Y2AlGe6 [C2/m] / r2SCAN / mean Bader atomic volume of yttrium: 16.3 Å³ / mean Bader atomic volume of aluminum: 8.1 Å³ / mean Bader atomic volume of germanium: 23.6 Å³
SrAg2Zn3 [P6/mmm, No. 191] / r2SCAN / mean Bader atomic volume of strontium: 19.1 Å³ / mean Bader atomic volume of silver: 21.2 Å³ / mean Bader atomic volume of zinc: 18.6 Å³
Li5SiP3 [Cc] / r2SCAN / mean Bader atomic volume of lithium: 3.8 Å³ / mean Bader atomic volume of silicon: 11.7 Å³ / mean Bader atomic volume of phosphorus: 41.2 Å³
C16H24MgN2O8 [P-1] / r2SCAN+rVV10 / mean Bader atomic volume of nitrogen: 15.0 Å³ / mean Bader atomic volume of hydrogen: 5.8 Å³ / mean Bader atomic volume of magnesium: 4.6 Å³ / mean Bader atomic volume of carbon: 9.2 Å³ / mean Bader atomic volume of oxygen: 15.8 Å³
ScCo3C [Pm-3m, No. 221] / r2SCAN / mean Bader atomic volume of scandium: 9.8 Å³ / mean Bader atomic volume of cobalt: 12.5 Å³ / mean Bader atomic volume of carbon: 8.8 Å³
C11H12FIN4O3 [P1, No. 1] / r2SCAN+rVV10 / mean Bader atomic volume of carbon: 7.7 Å³ / mean Bader atomic volume of hydrogen: 5.2 Å³ / mean Bader atomic volume of oxygen: 16.0 Å³ / mean Bader atomic volume of nitrogen: 14.9 Å³ / mean Bader atomic volume of iodine: 39.9 Å³ / mean Bader atomic volume of fluorine: 14.1 Å³
La4Ag2N [P2_1/m, No. 11] / r2SCAN / mean Bader atomic volume of lanthanum: 29.2 Å³ / mean Bader atomic volume of silver: 39.4 Å³ / mean Bader atomic volume of nitrogen: 16.5 Å³
SrIn2I4 [C2/m] / r2SCAN+rVV10 / mean Bader atomic volume of strontium: 20.3 Å³ / mean Bader atomic volume of indium: 31.1 Å³ / mean Bader atomic volume of iodine: 52.4 Å³